Computed values

Compound; Symmetry; System; Functional; Curie temperature TC in the mean-field approximation from the spin-disordered state [K]
FeMn3Sb4; P-3m1, No. 164; transition: Curie; PBE disordered spins, mean field; 446
MnCrO4; P21/c; transition: Curie; r²SCAN disordered spins, mean field; 35